La4Cu3MoO12 (P21/m) by r²SCAN → spontaneous polarisation 0.0 μC cm⁻²
Mg2CdSeS2 (Cmc2_1, #36) by r2SCAN+rVV10 → spontaneous polarisation 53.3 μC cm⁻², upper limit of the energy barrier to polarisation reversal 60.6 meV/atom, polar double-well depth (upper bound) 60.6 meV/atom, upper bound on the ideal switching field 22.8 MV/cm, energy of the nonpolar reference structure relative to the polar phase 60.6 meV/atom
Zn2AlO2N (Cmc21) by r²SCAN → spontaneous polarisation 101 μC cm⁻², upper limit of the energy barrier to polarisation reversal 136 meV/atom, polar double-well depth (upper bound) 136 meV/atom, upper bound on the ideal switching field 38.1 MV/cm, energy of the nonpolar reference structure relative to the polar phase 136 meV/atom
RbO3 (P21) by r²SCAN → spontaneous polarisation 12.3 μC cm⁻², upper limit of the energy barrier to polarisation reversal 30.8 meV/atom, polar double-well depth (upper bound) 17.8 meV/atom, upper bound on the ideal switching field 87.0 MV/cm, energy of the nonpolar reference structure relative to the polar phase 17.8 meV/atom
SrCaMgAsP (Cmc2_1, #36) by r2SCAN+rVV10 → spontaneous polarisation 20.9 μC cm⁻², upper limit of the energy barrier to polarisation reversal 59.8 meV/atom, polar double-well depth (upper bound) 59.8 meV/atom, upper bound on the ideal switching field 29.5 MV/cm, energy of the nonpolar reference structure relative to the polar phase 59.8 meV/atom
KNa2CuO2 (I4mm, #107) by r²SCAN → spontaneous polarisation 21.3 μC cm⁻², upper limit of the energy barrier to polarisation reversal 6.9 meV/atom, polar double-well depth (upper bound) 3.3 meV/atom, upper bound on the ideal switching field 12.6 MV/cm, energy of the nonpolar reference structure relative to the polar phase 3.3 meV/atom
Ca2CdAs2 (Cmc2_1, #36) by r2SCAN+rVV10 → spontaneous polarisation 14.8 μC cm⁻², upper limit of the energy barrier to polarisation reversal 69.9 meV/atom, polar double-well depth (upper bound) 69.9 meV/atom, upper bound on the ideal switching field 53.1 MV/cm, energy of the nonpolar reference structure relative to the polar phase 69.9 meV/atom
SrCu2(BO3)2 (I-42m) by r²SCAN → spontaneous polarisation 0.0 μC cm⁻²
silicon dioxide (C222_1, #20) by r²SCAN → spontaneous polarisation 0.0 μC cm⁻²